| Compound | Symmetry | Theory | Calculated bandgap energy [eV] |
|---|---|---|---|
| AlPOS3 | P1 | MS2 | 3.6 |